Ba2BiAlS5 [Pnma], start: r²SCAN / G₀W₀@r2SCAN / min. E_g^dir (G0W0, r2SCAN start) 3.93 eV / r2SCAN-based G0W0 direct–fundamental gap difference 0.09 eV
Sc₂Ti₂O₇ [C2/m] / G₀W₀@r2SCAN / min. E_g^dir (G0W0, r2SCAN start) 6.18 eV / r2SCAN-based G0W0 direct–fundamental gap difference 0.13 eV